SrYIn4 in I-4m2; hybrid DFT (HSE06); theoretical bandgap energy 0.00 eV